VMg2O3 (I4/mmm) was studied in r2SCAN, where its calculated VBM–CBM gap equals 1.4 eV. SnInO2 (R-3m) was studied in r2SCAN, where its real part of the dielectric function at 633 nm equals -4.7 and its imaginary relative permittivity (2nk) at 633 nm equals 1.4. Within r2SCAN, SnAgBa4 (C2/c) is found to have a formation energy per atom of -0.4 eV atom⁻¹. A neutral Ti-on-Nb antisite (Ti_Nb) in AlRu4Nb2Ti (R-3m) (32-atom host supercell, chemical potentials taken from the elemental phases) was studied in LDA (remark: doubtful: it includes the strain energy of another functional's geometry), where its defect formation enthalpy ΔHf equals -1.1 eV. Within r²SCAN+U, NiMgF4 (Cmmm) is found to have a largest sphere-integrated spin magnetic moment of 1.76 μB. Within G0W0 from r²SCAN, with spin-orbit coupling where it matters, averaged at 300 K, over all directions, AlMg2BiTe2 (P3m1) (start: r²SCAN, carriers: holes) is found to have an avg. mh* at the G0W0 level of 0.16 m_0. Within vdW-DF2, Hg3As2I2 (C2/m) (pressurized to 2 GPa) is found to have a lowest zone-center optical phonon frequency (negative if imaginary) of 21.17 cm⁻¹. Nb3Ti2N5(110) (I4/mmm) (film 6.5 angstroms in thickness) was studied in HSE06, where its calculated VBM–CBM gap equals 0.0 eV. C5H11NO5 (Cc) was studied in r²SCAN+rVV10 shifted to the HSE06 gap, where its E_onset (direct absorption, α = 1/μm) equals 7.01 eV, its calculated E_onset − Eg equals 0.08 eV, its E_onset (direct absorption, α = 10/μm) equals 7.36 eV, its direct optical absorption coefficient α at λ = 589 nm equals 0.00 per μm and its theoretical maximum power conversion efficiency of a 0.5 μm thick solar cell from direct absorption equals 0.0 %. ULiO3 (R3c) was studied in r²SCAN+U, where its rms vibrational amplitude of lithium along a single axis at T = 0 K equals 0.108 Å, its rms vibrational amplitude of uranium along a single axis at T = 0 K equals 0.026 Å and its rms vibrational amplitude of oxygen along a single axis at T = 0 K equals 0.062 Å. SnZn4Au3La2 (P-4m2) was studied in r2SCAN, where its bandwidth of hyperbolic dispersion equals 0.00 eV and its ⟨ε2^inter⟩ (800–2500 nm) equals 36. Within r2SCAN, AgCaP (P2_1/m) is found to have a first-order pressure coefficient of the electronic gap of 31.6 meV/GPa, a calculated hydrostatic deformation potential of the gap (dE_g/dlnV) of -2.30 eV, a calculated change in the smallest direct energy gap per unit volumetric strain of -2.30 eV and a bulk modulus of elasticity of 73.0 GPa.